Calculated properties

## P42/mnm IrO2(101) on P63/mmc Tb(10-10), fit 3
r2SCAN+rVV10 results
work of separation: 5.84 J/m²
shortest distance across: 2.13 Å
contact potential: 1.97 eV

## Ir (001) on ZnO (11−20) (wurtzite type)
r2SCAN+rVV10 results
remark: this method failed a lab check: a work of adhesion's change between two substrates
work of separation: 1.94 J/m²
work of adhesion (at most twice the metal's surface energy): 1.94 J/m²
contact angle: 117 degrees